Computed values

r²SCAN predicts that DyMgSn (space group I4/mmm) has a vibrational contribution to the free energy at 50 K of 25 meV/atom, a vibrational contribution to the free energy at 100 K of 20 meV/atom, a vibrational contribution to the free energy at 200 K of -2 meV/atom, a vibrational contribution to the free energy at 298 K of -36 meV/atom, a vibrational contribution to the free energy at 600 K of -184 meV/atom and a vibrational contribution to the free energy at 1000 K of -440 meV/atom.
r2SCAN+rVV10 predicts that a film of CdSe(110) [F-43m] on RbTmS₂(10-14) [R-3m] has a work of separation per unit area of 0.523 J/m², a shortest interatomic distance across the interface of 2.58 angstrom and a dipole-induced potential shift at the interface of 1.08 eV.
r2SCAN with HSE06 band edges predicts that a Ba interstitial in BaAl₄O₇ (space group Pmn2₁) (remark: further charges may be stable) has an E(1+/2+) - E_VBM of 5.13 eV.
LDA gives a (001) film of TiTaSn (about 7 Å thick, with Al for the outermost Sn) a density of states within about 0.2 eV of the Fermi energy of 1.442 states/eV per atom.
r²SCAN predicts that a (11-1)-oriented surface of Mg₃Ga₂Se₆ (space group C2) has an E_surf of 0.49 J/m².
HSE gives Sc3Al5O12 (space group Ia-3d) a calculated smallest valence-to-conduction band separation at the same k-point of 5.87 eV and a calculated Eg^SOC of 5.84 eV.
HSE predicts that a (110)-oriented surface of Ag₃(NO₃)₂(N₃) (space group Cmc2₁) (O-terminated, with O, N (out of AgNO), AgO (out of AgNO) and AgNO₂ beneath, from the bulk band edges) has a surface electron affinity (EA) of 3.62 eV.
r²SCAN gives Y₅Ge₂B₈ (space group P4/mbm) (remark: metallic, and in good metals electrons carry most of the heat) a Pugh's ductility index (B/G) of 1.23, a longitudinal wave velocity of 7.11 km s⁻¹, a S-wave velocity VS of 4.44 km s⁻¹, a Debye-averaged speed of sound of 4.90 km s⁻¹, a Debye temp. of 600 K and an amorphous limit of the lattice thermal conductivity of 1.5 W/m-K.
r²SCAN predicts that Na2EuIO6 (space group P21/c) has a mean Bader basin volume V_Bader of Na of 8.4 Å^3, a mean Bader basin volume V_Bader of Eu of 15.2 Å^3, a mean Bader basin volume V_Bader of I of 8.3 Å^3 and a mean Bader basin volume V_Bader of O of 14.9 Å^3.
LDA predicts that vacancy-ordered double perovskite Rb2TeBr6 (space group Fm-3m) has a heat of formation of -1.05 eV/atom.
r2SCAN + spin-orbit coupling predicts that DyPt₃B (space group P4mm) (remark: The undoped crystal's own electrons and holes change the coefficient by 10 μV/K or more up to 10²¹ per cm³ at 300 K, up to 10²¹ at 600 K and up to 10²¹ at 900 K, and the second set's often at heavier doping and lower temperature too. Those values, of which some even have their sign reversed, hang on the overlap, and on giving electrons and holes the same relaxation time. r2SCAN can close a real gap. In the DFT code and without spin-orbit coupling, HSE06 gives these bands no gap) has a conductivity-to-relaxation-time ratio (undoped, a direction, 300 K) of 300 ×10¹⁸ per Ω m s, a conductivity-to-relaxation-time ratio (undoped, a direction, 600 K) of 300 ×10¹⁸ per Ω m s, a conductivity-to-relaxation-time ratio (undoped, a direction, 900 K) of 310 ×10¹⁸ per Ω m s, an intrinsic c-axis conductivity per unit relaxation time (σc/τ) at T = 300 K of 410 ×10¹⁸ per Ω m s, an intrinsic c-axis conductivity per unit relaxation time (σc/τ) at T = 600 K of 410 ×10¹⁸ per Ω m s and an intrinsic c-axis conductivity per unit relaxation time (σc/τ) at T = 900 K of 420 ×10¹⁸ per Ω m s.
r2SCAN+rVV10 predicts that C₁₅H₁₀ClNO₄S (space group P-1) has an electron effective mass at 30° from the normal to the bc plane of 1.2 m0 and an effective mass of electrons at an angle of 9° to [110] of 2.3 m0.